Task: estimate the r2SCAN meta-GGA result for Ca2Au3Ga4Sb (P-4m2).
Answer: conventional cell volume 211.8 Å³ and number of formula units Z 1

Q: What does DFT (PBEsol) give for Co2Si (P63/mmc)?
A: The unit cell volume is 62.45 Å³ and the number of atoms in the cell is 6.

Q: What does PET-OMAD-S (machine-learned potential) give for Li3AgY4Se8 (P-3m1)?
A: The unit-cell volume is 362.1 Å³, the number of formula units Z is 1 and the volume per atom is 22.63 Å³.

Q: What does r2SCAN meta-GGA give for Ru3RhAl4 (Im-3m)?
A: The unit cell volume is 211.7 Å³ and the number of formula units Z is 2.